When the (001) face of Ca₃Sc₄O₉ (space group C2/m, #12) is calculated with GGA-PBEsol, the γ_surf is 1.15 J/m².